Zr2SrPbO6 (Cmmm)
functional: DFT-PBEsol
volume of the conventional unit cell: 277.6 Å³
number of formula units Z: 2
volume per atom: 13.88 Å³

AlGa4N2As3 (R3m)
functional: PET-MAD-S 1.6 (machine-learned potential)
volume of the conventional unit cell (hexagonal axes, Z = 3): 529.1 Å³

ordered PbMg0.5Zn0.5Se2 (Pmmm)
functional: DFT-r2SCAN
volume of the conventional unit cell (8 atoms): 201.1 Å³

Np2Ir3Zn (R-3m)
functional: DFT-r2SCAN
volume of the conventional unit cell (hexagonal axes, 18 atoms): 321.8 Å³

Pd (Fm-3m)
functional: revTPSS
volume of the conventional unit cell: 58.37 Å³
number of atoms in the cell: 4

LiNbS3 (P4mm)
functional: DFT-PBE
remark: doubtful: it relaxed to a cell whose proportions differ from the given one's by over 8%
volume of the conventional unit cell (Z = 1): 138.5 Å³

MgCsSb (P6_3/mmc)
functional: r²SCAN+rVV10
volume of the conventional unit cell (Z = 2): 241.7 Å³

Ga2Pt2MgGe (P-4m2)
functional: DFT-r2SCAN
volume of the conventional unit cell (6 atoms): 107.3 Å³